InP(100) (F-43m)/CdSe(100) (F-43m) junction, coincidence cell 4 by r2SCAN+rVV10 with dielectric-dependent hybrid r2SCAN band edges => hole barrier from InP into CdSe 0.25 eV
olivine-type Ca2SiS4, Si_S, 8d (0.17, 0.54, 0.27), at the defect's most favourable chemical potentials by r2SCAN with HSE06 band edges (remark: further charges may be stable) => defect formation energy of the -2 charge state for E_F at the valence band edge 10.24 eV
FrPb2F5 in I4/mmm, #139 by r2SCAN+rVV10 => formation energy per atom -2.64 eV atom⁻¹
NaLiCo2O4 in R-3m, #166, 1/1 superlattice by PBEsol => orientation-averaged phonon thermal conductivity at room temperature 23.38 W m-1 K-1, κ_ph(300 K) perpendicular to the c axis 32.35 W m-1 K-1, lattice thermal conductivity (κ_xx + κ_yy + κ_zz)/3 at room temperature with one isotope per element 23.62 W m-1 K-1